## BaBi2O5 (Cmcm)
HSE06 with spin–orbit coupling results
relaxation-time-normalized electrical conductivity of the undoped crystal at 300 K: 4.2 ×10¹⁸ per Ω m s
relaxation-time-normalized electrical conductivity of the undoped crystal at 600 K: 8.9 ×10¹⁸ per Ω m s
relaxation-time-normalized electrical conductivity of the undoped crystal at 900 K: 15 ×10¹⁸ per Ω m s

## Sr3SbN (P63/mmc)
r2SCAN with spin–orbit coupling results
relaxation-time-normalized electrical conductivity of the undoped crystal at 600 K: 4.6e-05 ×10¹⁸ per Ω m s
relaxation-time-normalized electrical conductivity of the undoped crystal at 900 K: 0.0039 ×10¹⁸ per Ω m s

## Y4N2Te2Se (C2/m)
r2SCAN with spin–orbit coupling results
remark: The undoped crystal's own electrons and holes change the coefficient by 10 μV/K or more up to 10¹⁸ per cm³ at 600 K and up to 10¹⁹ at 900 K, and the second set's often at heavier doping and lower temperature too. Those values hang on the gap, and on giving electrons and holes the same relaxation time. r2SCAN usually makes a gap too narrow. HSE06 gives these bands a gap of 1.05 eV
relaxation-time-normalized electrical conductivity of the undoped crystal along its most conductive axis at 600 K: 0.026 ×10¹⁸ per Ω m s
relaxation-time-normalized electrical conductivity of the undoped crystal along its most conductive axis at 900 K: 0.45 ×10¹⁸ per Ω m s
σ_2/τ (undoped, 600 K): 0.0034 ×10¹⁸ per Ω m s
σ_2/τ (undoped, 900 K): 0.054 ×10¹⁸ per Ω m s
undoped σ/τ along the least conducting axis at 600 K: 0.0018 ×10¹⁸ per Ω m s
undoped σ/τ along the least conducting axis at 900 K: 0.030 ×10¹⁸ per Ω m s

## WCoB (Pnma)
r2SCAN with spin–orbit coupling results
remark: The undoped crystal's own electrons and holes change the coefficient by 10 μV/K or more up to 10²¹ per cm³ at 300 K, up to 10²¹ at 600 K and up to 10²¹ at 900 K, and the second set's often at heavier doping and lower temperature too. Those values, of which some even have their sign reversed, hang on the overlap, and on giving electrons and holes the same relaxation time. r2SCAN can close a real gap. HSE06 gives these bands no gap
relaxation-time-normalized electrical conductivity of the undoped crystal at 300 K: 66 ×10¹⁸ per Ω m s
relaxation-time-normalized electrical conductivity of the undoped crystal at 600 K: 69 ×10¹⁸ per Ω m s
relaxation-time-normalized electrical conductivity of the undoped crystal at 900 K: 75 ×10¹⁸ per Ω m s

## BaSe2S (P-421m)
r2SCAN with spin–orbit coupling results
remark: The undoped crystal's own electrons and holes change the coefficient by 10 μV/K or more up to 10¹⁸ per cm³ at 900 K, and the second set's often at heavier doping and lower temperature too. Those values hang on the gap, and on giving electrons and holes the same relaxation time. r2SCAN usually makes a gap too narrow. HSE06 gives these bands a gap of 1.86 eV
undoped conductivity σ along lattice vector a divided by scattering time τ at 600 K: 4.2e-05 ×10¹⁸ per Ω m s
undoped conductivity σ along lattice vector a divided by scattering time τ at 900 K: 0.0052 ×10¹⁸ per Ω m s
intrinsic c-axis conductivity per unit relaxation time (σ_c/τ) at T = 600 K: 2.2e-05 ×10¹⁸ per Ω m s
intrinsic c-axis conductivity per unit relaxation time (σ_c/τ) at T = 900 K: 0.0025 ×10¹⁸ per Ω m s

## Cu2InAlSe4 (I-4)
r2SCAN with spin–orbit coupling results
remark: The undoped crystal's own electrons and holes change the coefficient by 10 μV/K or more up to 10¹⁸ per cm³ at 600 K and up to 10¹⁹ at 900 K, and the second set's often at heavier doping and lower temperature too. Those values, of which some even have their sign reversed, hang on the gap, and on giving electrons and holes the same relaxation time. r2SCAN usually makes a gap too narrow. HSE06 gives these bands a gap of 1.42 eV
relaxation-time-normalized electrical conductivity of the undoped crystal at 600 K: 0.0098 ×10¹⁸ per Ω m s
relaxation-time-normalized electrical conductivity of the undoped crystal at 900 K: 0.15 ×10¹⁸ per Ω m s

## Ba2CaIn2As4 (C2/m)
r2SCAN with spin–orbit coupling results
remark: The undoped crystal's own electrons and holes change the coefficient by 10 μV/K or more up to 10¹⁹ per cm³ at 600 K and up to 10¹⁹ at 900 K, and the second set's often at heavier doping and lower temperature too. Those values, of which some even have their sign reversed, hang on the gap, and on giving electrons and holes the same relaxation time. r2SCAN usually makes a gap too narrow. HSE06 gives these bands a gap of 0.76 eV
relaxation-time-normalized electrical conductivity of the undoped crystal at 300 K: 0.00028 ×10¹⁸ per Ω m s
relaxation-time-normalized electrical conductivity of the undoped crystal at 600 K: 0.077 ×10¹⁸ per Ω m s
relaxation-time-normalized electrical conductivity of the undoped crystal at 900 K: 0.64 ×10¹⁸ per Ω m s

## Bi3AsS6 (P21/m)
r2SCAN with spin–orbit coupling results
remark: The undoped crystal's own electrons and holes change the coefficient by 10 μV/K or more up to 10¹⁸ per cm³ at 600 K and up to 10²⁰ at 900 K, and the second set's often at heavier doping and lower temperature too. Those values, of which some even have their sign reversed, hang on the gap, and on giving electrons and holes the same relaxation time. r2SCAN usually makes a gap too narrow. HSE06 gives these bands a gap of 0.95 eV
relaxation-time-normalized electrical conductivity of the undoped crystal at 600 K: 0.028 ×10¹⁸ per Ω m s
relaxation-time-normalized electrical conductivity of the undoped crystal at 900 K: 0.30 ×10¹⁸ per Ω m s

## InAlS2 (C2/c)
HSE06 with spin–orbit coupling results
relaxation-time-normalized electrical conductivity of the undoped crystal at 600 K: 0.0014 ×10¹⁸ per Ω m s
relaxation-time-normalized electrical conductivity of the undoped crystal at 900 K: 0.046 ×10¹⁸ per Ω m s

## Hf3PN6 (Cmc21)
HSE06 with spin–orbit coupling results
intrinsic c-axis conductivity per unit relaxation time (σ_c/τ) at T = 300 K: 750 ×10¹⁸ per Ω m s
intrinsic c-axis conductivity per unit relaxation time (σ_c/τ) at T = 600 K: 740 ×10¹⁸ per Ω m s
intrinsic c-axis conductivity per unit relaxation time (σ_c/τ) at T = 900 K: 730 ×10¹⁸ per Ω m s

## molybdenum dinitride (P-6m2)
HSE06 with spin–orbit coupling results
relaxation-time-normalized electrical conductivity of the undoped crystal at 600 K: 5.2e-05 ×10¹⁸ per Ω m s
relaxation-time-normalized electrical conductivity of the undoped crystal at 900 K: 0.0045 ×10¹⁸ per Ω m s

## AgCuHgGeS4 (I-4)
r2SCAN with spin–orbit coupling results
remark: The undoped crystal's own electrons and holes change the coefficient by 10 μV/K or more up to 10¹⁸ per cm³ at 300 K, up to 10¹⁹ at 600 K and up to 10²⁰ at 900 K, and the second set's often at heavier doping and lower temperature too. Those values, of which some even have their sign reversed, hang on the gap, and on giving electrons and holes the same relaxation time. r2SCAN usually makes a gap too narrow. HSE06 gives these bands a gap of 1.03 eV
relaxation-time-normalized electrical conductivity of the undoped crystal at 300 K: 0.010 ×10¹⁸ per Ω m s
relaxation-time-normalized electrical conductivity of the undoped crystal at 600 K: 0.35 ×10¹⁸ per Ω m s
relaxation-time-normalized electrical conductivity of the undoped crystal at 900 K: 1.4 ×10¹⁸ per Ω m s

## CuAu-I GaAlAs2
r2SCAN with spin–orbit coupling results
undoped conductivity σ along lattice vector a divided by scattering time τ at 900 K: 0.0016 ×10¹⁸ per Ω m s
intrinsic c-axis conductivity per unit relaxation time (σ_c/τ) at T = 900 K: 0.0014 ×10¹⁸ per Ω m s

## LiNbO3-type PbZnO3 (R3c)
r2SCAN with spin–orbit coupling results
remark: The undoped crystal's own electrons and holes change the coefficient by 10 μV/K or more up to 10¹⁹ per cm³ at 300 K, up to 10²⁰ at 600 K and up to 10²¹ at 900 K, and the second set's often at heavier doping and lower temperature too. Those values, of which some even have their sign reversed, hang on the gap, and on giving electrons and holes the same relaxation time. r2SCAN usually makes a gap too narrow. HSE06 gives these bands a gap of 1.19 eV
relaxation-time-normalized electrical conductivity of the undoped crystal at 300 K: 0.046 ×10¹⁸ per Ω m s
relaxation-time-normalized electrical conductivity of the undoped crystal at 600 K: 1.1 ×10¹⁸ per Ω m s
relaxation-time-normalized electrical conductivity of the undoped crystal at 900 K: 3.4 ×10¹⁸ per Ω m s

## defect chalcopyrite cadmium gallium telluride (I-4)
HSE06 with spin–orbit coupling results
undoped conductivity σ along lattice vector a divided by scattering time τ at 900 K: 0.00014 ×10¹⁸ per Ω m s
intrinsic c-axis conductivity per unit relaxation time (σ_c/τ) at T = 900 K: 0.00012 ×10¹⁸ per Ω m s

## AuRhS2 (R-3m)
HSE06 with spin–orbit coupling results
undoped conductivity σ along lattice vector a divided by scattering time τ at 900 K: 0.0012 ×10¹⁸ per Ω m s
intrinsic c-axis conductivity per unit relaxation time (σ_c/τ) at T = 900 K: 0.0021 ×10¹⁸ per Ω m s

## SrAg2GeSe4 (I222)
r2SCAN with spin–orbit coupling results
remark: The undoped crystal's own electrons and holes change the coefficient by 10 μV/K or more up to 10¹⁹ per cm³ at 600 K and up to 10¹⁹ at 900 K, and the second set's often at heavier doping and lower temperature too. Those values hang on the gap, and on giving electrons and holes the same relaxation time. r2SCAN usually makes a gap too narrow. HSE06 gives these bands a gap of 0.73 eV
undoped conductivity σ along lattice vector a divided by scattering time τ at 300 K: 0.0070 ×10¹⁸ per Ω m s
undoped conductivity σ along lattice vector a divided by scattering time τ at 600 K: 0.28 ×10¹⁸ per Ω m s
undoped conductivity σ along lattice vector a divided by scattering time τ at 900 K: 1.2 ×10¹⁸ per Ω m s
conductivity-to-relaxation-time ratio (undoped, b direction, 300 K): 0.0059 ×10¹⁸ per Ω m s
conductivity-to-relaxation-time ratio (undoped, b direction, 600 K): 0.23 ×10¹⁸ per Ω m s
conductivity-to-relaxation-time ratio (undoped, b direction, 900 K): 1.0 ×10¹⁸ per Ω m s

## MgHg3Te4 (I-42m)
HSE06 with spin–orbit coupling results
relaxation-time-normalized electrical conductivity of the undoped crystal at 300 K: 3.7e-05 ×10¹⁸ per Ω m s
relaxation-time-normalized electrical conductivity of the undoped crystal at 600 K: 0.017 ×10¹⁸ per Ω m s
relaxation-time-normalized electrical conductivity of the undoped crystal at 900 K: 0.17 ×10¹⁸ per Ω m s

## PbSnTe2 (P4/mmm)
r2SCAN with spin–orbit coupling results
remark: The undoped crystal's own electrons and holes change the coefficient by 10 μV/K or more up to 10¹⁹ per cm³ at 300 K, up to 10¹⁹ at 600 K and up to 10²⁰ at 900 K, and the second set's often at heavier doping and lower temperature too. Those values hang on the gap, and on giving electrons and holes the same relaxation time. r2SCAN usually makes a gap too narrow. HSE06 gives these bands a gap of 0.04 eV
relaxation-time-normalized electrical conductivity of the undoped crystal at 600 K: 4.9 ×10¹⁸ per Ω m s
relaxation-time-normalized electrical conductivity of the undoped crystal at 900 K: 9.4 ×10¹⁸ per Ω m s

## AgNbS3 (Cmcm)
r2SCAN with spin–orbit coupling results
remark: The undoped crystal's own electrons and holes change the coefficient by 10 μV/K or more up to 10¹⁹ per cm³ at 300 K, up to 10²⁰ at 600 K and up to 10²⁰ at 900 K, and the second set's often at heavier doping and lower temperature too. Those values hang on the overlap, and on giving electrons and holes the same relaxation time. r2SCAN can close a real gap. HSE06 gives these bands a gap of 0.29 eV
intrinsic c-axis conductivity per unit relaxation time (σ_c/τ) at T = 300 K: 6.3 ×10¹⁸ per Ω m s
intrinsic c-axis conductivity per unit relaxation time (σ_c/τ) at T = 600 K: 9.8 ×10¹⁸ per Ω m s
intrinsic c-axis conductivity per unit relaxation time (σ_c/τ) at T = 900 K: 14 ×10¹⁸ per Ω m s

## BaAuSe3 (P21/m)
r2SCAN with spin–orbit coupling results
remark: The undoped crystal's own electrons and holes change the coefficient by 10 μV/K or more up to 10²¹ per cm³ at 300 K, up to 10²¹ at 600 K and up to 10²¹ at 900 K, and the second set's often at heavier doping and lower temperature too. Those values, of which some even have their sign reversed, hang on the overlap, and on giving electrons and holes the same relaxation time. r2SCAN can close a real gap. HSE06 gives these bands no gap
undoped σ/τ along the least conducting axis at 300 K: 0.67 ×10¹⁸ per Ω m s
undoped σ/τ along the least conducting axis at 600 K: 0.68 ×10¹⁸ per Ω m s
undoped σ/τ along the least conducting axis at 900 K: 0.71 ×10¹⁸ per Ω m s

## Ba2MgAsP (Cmc21)
r2SCAN with spin–orbit coupling results
remark: The undoped crystal's own electrons and holes change the coefficient by 10 μV/K or more up to 10¹⁸ per cm³ at 900 K, and the second set's often at heavier doping and lower temperature too. Those values hang on the gap, and on giving electrons and holes the same relaxation time. r2SCAN usually makes a gap too narrow. HSE06 gives these bands a gap of 1.37 eV
relaxation-time-normalized electrical conductivity of the undoped crystal at 600 K: 9.1e-05 ×10¹⁸ per Ω m s
relaxation-time-normalized electrical conductivity of the undoped crystal at 900 K: 0.0060 ×10¹⁸ per Ω m s

## Sr3CaTe4 (Cmmm)
r2SCAN with spin–orbit coupling results
relaxation-time-normalized electrical conductivity of the undoped crystal at 900 K: 0.00012 ×10¹⁸ per Ω m s

## HgZnSeS (R3m)
HSE06 with spin–orbit coupling results
undoped conductivity σ along lattice vector a divided by scattering time τ at 900 K: 0.0035 ×10¹⁸ per Ω m s
intrinsic c-axis conductivity per unit relaxation time (σ_c/τ) at T = 900 K: 0.0035 ×10¹⁸ per Ω m s